DFT results

Compound; Space group; Case; Method; Remark; Result; experiment
tetragonal calcium samarium aluminum oxide CaSmAlO4; I4mm; temperature: 300; Boltzmann equation in the hybrid HSE06; -; "average lattice thermal conductivity at 300 K from the Boltzmann transport equation (HSE06) 6.19 W/m·K; HSE06-BTE phonon thermal conductivity at 300 K, minimised over all directions 5.34 W/m·K; anisotropy factor κ_lat(max)/κ_lat(min) at T = 300 K from the BTE with the HSE06 hybrid functional 1.24; mode-averaged relative phonon linewidth ⟨Γ/ω⟩ (HSE06 + BTE, 300 K) 3.81 %; relative weight of the Wigner coherence term in κ_lat at 300 K (BTE with the HSE06 hybrid functional) 10.33 %"; -
monoclinic Cu2GeS3; -; temperature: 300; Boltzmann equation in the hybrid HSE06; -; "average lattice thermal conductivity at 300 K from the Boltzmann transport equation (HSE06) 3.88 W/m·K; HSE06-BTE phonon thermal conductivity at 300 K, minimised over all directions 3.50 W/m·K; anisotropy factor κ_lat(max)/κ_lat(min) at T = 300 K from the BTE with the HSE06 hybrid functional 1.27; mode-averaged relative phonon linewidth ⟨Γ/ω⟩ (HSE06 + BTE, 300 K) 4.27 %"; thermal conductivity = 1.2 W/(m K) (polycrystal, 298 K)
Ba2AgCoN2; Pmmm; temperature: 300; Boltzmann equation in the hybrid HSE06; without scattering by spins; "average lattice thermal conductivity at 300 K from the Boltzmann transport equation (HSE06) 7.30 W/m·K; HSE06-BTE phonon thermal conductivity at 300 K, minimised over all directions 2.58 W/m·K; anisotropy factor κ_lat(max)/κ_lat(min) at T = 300 K from the BTE with the HSE06 hybrid functional 5.16"; -
orthorhombic Al4CO4; Cmc2_1; temperature: 300; Boltzmann equation in the hybrid HSE06; -; "average lattice thermal conductivity at 300 K from the Boltzmann transport equation (HSE06) 48.55 W/m·K; HSE06-BTE phonon thermal conductivity at 300 K, minimised over all directions 37.91 W/m·K; anisotropy factor κ_lat(max)/κ_lat(min) at T = 300 K from the BTE with the HSE06 hybrid functional 1.60; mode-averaged relative phonon linewidth ⟨Γ/ω⟩ (HSE06 + BTE, 300 K) 0.39 %; relative weight of the Wigner coherence term in κ_lat at 300 K (BTE with the HSE06 hybrid functional) 0.50 %"; -
rhombohedral ZnAlSbSe; R3m; temperature: 300; Boltzmann equation in the hybrid HSE06+D3; -; "average lattice thermal conductivity at 300 K from the Boltzmann transport equation (HSE06) 13.16 W/m·K; HSE06-BTE phonon thermal conductivity at 300 K, minimised over all directions 12.84 W/m·K; anisotropy factor κ_lat(max)/κ_lat(min) at T = 300 K from the BTE with the HSE06 hybrid functional 1.07; mode-averaged relative phonon linewidth ⟨Γ/ω⟩ (HSE06 + BTE, 300 K) 0.91 %; relative weight of the Wigner coherence term in κ_lat at 300 K (BTE with the HSE06 hybrid functional) 0.50 %"; -
HoOCl; P4/nmm; temperature: 300; Boltzmann equation in the hybrid HSE06; -; "average lattice thermal conductivity at 300 K from the Boltzmann transport equation (HSE06) 3.69 W/m·K; phonon thermal conductivity κph at 300 K in the direction of poorest heat conduction, calculated with HSE06 1.02 W/m·K; HSE06 anisotropy ratio (max/min) of the lattice thermal conductivity at 300 K 4.9; HSE06 average phonon linewidth-to-frequency ratio at 300 K 3.9 %; relative weight of the Wigner coherence term in κ_lat at 300 K (BTE with the HSE06 hybrid functional) 5.32 %"; -